We ran HSE06 on TiTa2Mo3 (space group Cmm2) and found that its calculated bandgap energy is 0.00 eV.